Simulation summary

Task: estimate the DFT-LDA result for TiMnTe8 (space group P422, no. 89).
Answer: unit cell volume 279.3 Å³ and number of atoms in the cell 10

Task: estimate the r²SCAN result for Hf3Pt2NiAl3 (space group P-62m).
Answer: unit cell volume (9 atoms) 150.8 Å³

Task: estimate the WC result for alpha-Sn (space group Fd-3m, no. 227).
Answer: unit cell volume 278.3 Å³ and number of atoms in the cell 8

Task: estimate the r2SCAN+U result for Ca2BiMnO6 (space group P21/m).
Answer: unit cell volume (20 atoms) 249.8 Å³

Task: estimate the revPBE result for 3C-SiC.
Answer: unit cell volume 85.36 Å³ and number of formula units Z 4

Q: What does GFN1-xTB (tight binding) give for Si5Ge4Sn (space group R3m)?
A: The unit cell volume (hexagonal axes, 30 atoms) is 712.0 Å³.

Q: What does r²SCAN give for Al3BPAsSb2 (space group Amm2, no. 38)?
A: The unit cell volume (Z = 2) is 365.8 Å³.

Q: What does HSE give for HfRuCoZn (space group F-43m, no. 216)?
A: The unit cell volume is 229.4 Å³ and the number of atoms in the cell is 16.

Task: estimate the GGA-PBEsol result for Au2AgAl (space group P4/mmm, no. 123).
Answer: unit cell volume (Z = 1) 65.19 Å³

Q: What does MACE-MPA-0 (machine-learned potential) give for GeSb2Se2Te2 (space group R-3m, no. 166)?
A: The unit cell volume (hexagonal axes) is 582.7 Å³, the number of formula units Z is 3 and the volume per atom is 27.75 Å³.

Q: What does RPBE give for SnSiGe2 (space group P-4m2, no. 115)?
A: The unit cell volume is 106.0 Å³ and the number of atoms in the cell is 4.

Q: What does MACE-MPA-0 (machine-learned potential) give for CaNi2AlGa (space group I-4m2, no. 119)?
A: The unit cell volume is 169.0 Å³ and the number of formula units Z is 2.